## YSc2MgO (P4/mmm)
DFT (r2SCAN) results
field gradient Vzz (Mg): 0.13 ×10²¹ V/m²
field gradient's asymmetry (Mg): 0.00
quadrupole coupling size (Mg): 0.626 MHz
highest NQR line (Mg): 0.188 MHz
field gradient Vzz (O): -0.82 ×10²¹ V/m²
field gradient's asymmetry (O): 0.00

## Pb2VO(PO4)2 (P2_1/c)
r²SCAN+U results
field gradient Vzz (V): 6.66 ×10²¹ V/m²
field gradient's asymmetry (V): 0.13
quadrupole coupling size (V): 8.37 MHz
highest NQR line (V): 1.79 MHz